compound	symmetry	case	functional	result
Fr<sub>2</sub>NaMnH<sub>6</sub> (francium sodium manganese hydride)	P-3m1	-	r2SCAN	energy above hull (E<sub>hull</sub>) 4 meV atom⁻¹; mass density 4.51 g/cm3; E<sub>form</sub> (SOC) -0.201 eV atom⁻¹
CaPt2GaPb	P4/nmm	-2.4% biaxial strain in the (001) plane	r2SCAN	lattice parameter a 4.117 angstrom; length of lattice vector c 12.25 angstrom; mass density 11.31 g/cm3; average nearest-neighbour interatomic distance 2.744 angstrom; shortest Ga–neighbor distance in the first coordination shell 2.546 angstrom; longest Ga–neighbour distance in the first coordination sphere 2.546 angstrom
FeSbTe	P2/m	-	r2SCAN	net spin moment μ<sub>S</sub> from a spin-orbit calculation 0.19 μB per formula unit
Si	-	point defect Ge<sub>Si</sub>	HSE06	magnetic moment (q = 0) 0 μB
intermetallic BaAlSn<sub>3</sub>	Cmcm	-	r2SCAN	shear elastic modulus 15.2 GPa; modulus of elasticity 41.1 GPa; Poisson's coefficient ν 0.35; mass density 5.80 g/cm3; incompressibility K 45.8 GPa; A^U 1.9
intermetallic Ti<sub>3</sub>Pt<sub>5</sub>(010)	Ibam	terminated by half a layer of Pt, with half a layer of Pt and Ti beneath	r2SCAN	Pt surface-atom displacement along the outward normal, referenced to the slab center -0.20 angstrom
Pb<sub>4</sub>Se<sub>2</sub>STe	Cm	under uniaxial strain of +2% in the [001] direction	optB88-vdW	lowest optical phonon frequency at Γ (imaginary shown as negative) 26.95 1/cm
Sr2Rh3IrSb4	P-4m2	193Ir Mössbauer spectrum	r2SCAN	Ir Mössbauer isomer shift with respect to iridium metal -0.85 mm/s
C<sub>18</sub>H<sub>14</sub>HgN<sub>4</sub>S<sub>2</sub>	P-1	-	r2SCAN+rVV10	energy above hull (E<sub>hull</sub>) 247 meV atom⁻¹; crystal binding energy relative to isolated atoms 5.01 eV atom⁻¹; mass density 2.24 g/cm3; E<sub>form</sub> (SOC) 0.053 eV atom⁻¹
intermetallic Rh<sub>5</sub>Co	P4/mmm	under uniaxial strain of -2% in the [001] direction	PBEsol+DMFT	maximum long-time d-shell magnetic moment in the paramagnetic phase 0.924 μB; max. d-shell μ<sub>inst</sub> 1.726 μB; mass enhancement m*/m 1.660
intermetallic Y<sub>2</sub>MgPt<sub>2</sub>	Immm	-	r2SCAN	elastic modulus c<sub>11</sub> 160 GPa; elastic modulus c<sub>12</sub> 71.4 GPa; elastic modulus c<sub>13</sub> 81.8 GPa; elastic modulus c<sub>22</sub> 188 GPa; elastic modulus c<sub>23</sub> 56.6 GPa; elastic modulus c<sub>33</sub> 160 GPa
intermetallic ScRuPdSn	F-43m	-	r2SCAN	reflectance (λ = 450 nm) 44 %; reflectance (λ = 550 nm) 44 %; reflectance (λ = 633 nm) 44 %; reflectance (λ = 650 nm) 45 %